According to DFT-r2SCAN, rocksalt calcium oxide (CaO) (Fm-3m) has a coefficient of linear expansion at 300 K averaged over the three principal axes of 10.85 ppm/K, a mean Gruneisen parameter ⟨γ⟩ (300 K) of 1.530, a C_p at 300 K of 42.40 J/(mol K) and an entropy at 298.15 K of 39.08 J/(mol K). In the lab, it shows a linear thermal expansion coefficient of 12.6 10⁻⁶/K (294 to 811 K), a Grüneisen parameter of 1.35 (300 K), a heat capacity of 42.8 J/(mol K) and a standard entropy of 39.75 J/(mol K).